Simulation summary

SevenNet-0+D3(BJ) (machine-learned potential) gives monoclinic TiSi<sub>3</sub>O<sub>8</sub> [C2, monoclinic] a unit cell volume of 405.7 Å³ and a number of atoms in the cell of 24.
r2SCAN+D3(BJ) gives rhombohedral Li<sub>2</sub>HfI<sub>6</sub> [R-3, rhombohedral] a unit cell volume (hexagonal axes) of 919.2 Å³, a number of formula units Z of 3 and a volume per atom of 34.05 Å³.
DFT-PBEsol predicts that HfNbO4 [P-4m2, no. 115] has a unit cell volume (6 atoms) of 63.42 Å³.
DFT-r2SCAN gives tetragonal SrZnIn<sub>2</sub>Sn [I4mm, tetragonal] a unit cell volume of 266.0 Å³ and a number of atoms in the cell of 10.
DFT (LDA) gives LaCuPdAu [Pmmm] a unit cell volume of 74.71 Å³ and a number of formula units Z of 1.
PET-OMat-S (machine-learned potential) predicts that rhombohedral BiSbSTe<sub>2</sub> [R3m, rhombohedral] has a unit cell volume (hexagonal axes) of 453.0 Å³ and a number of formula units Z of 3.
r2SCAN+rVV10 predicts that rhombohedral Tl<sub>4</sub>CaCl<sub>6</sub> [R-3c, rhombohedral] has a unit cell volume (hexagonal axes) of 1966 Å³ and a number of formula units Z of 6.
DFT-PBEsol predicts that PbHgF6 [R-3] has a unit cell volume (hexagonal axes) of 399.8 Å³ and a number of atoms in the cell of 24.
HISS predicts that monoclinic In<sub>3</sub>GaP<sub>3</sub>As [Cm, monoclinic] has a unit cell volume of 391.0 Å³, a number of formula units Z of 2 and a volume per atom of 24.44 Å³.
DFT-HSE06 gives tetragonal CoNi<sub>2</sub>Ga [P4/mmm, tetragonal] (remark: doubtful) a unit cell volume (Z = 1) of 46.88 Å³.
SevenNet-l3i5 (machine-learned potential) gives tetragonal Ti<sub>3</sub>Ir<sub>2</sub>Pt [P4/mmm, tetragonal] a unit cell volume of 92.45 Å³ and a number of atoms in the cell of 6.
DFT (LDA) predicts that rhombohedral Sc<sub>5</sub>SeS<sub>4</sub> [R-3m, rhombohedral] has a unit cell volume (hexagonal axes) of 510.5 Å³ and a number of formula units Z of 3.
GFN1-xTB (tight binding) gives hexagonal AgCl (silver chloride) [P6<sub>3</sub>mc, hexagonal] a unit cell volume (4 atoms) of 110.7 Å³.
DFT-r2SCAN predicts that monoclinic Si<sub>6</sub>CSn<sub>5</sub> [C2, monoclinic] has a unit cell volume of 561.4 Å³, a number of formula units Z of 2 and a volume per atom of 23.39 Å³.
PBE+U gives orthorhombic MgCo<sub>5</sub>F<sub>12</sub> [Cmmm, orthorhombic] a unit cell volume (Z = 2) of 429.5 Å³.
r2SCAN+rVV10 gives tetragonal ScSbN [P4mm, tetragonal] a unit cell volume (78 atoms) of 1370 Å³.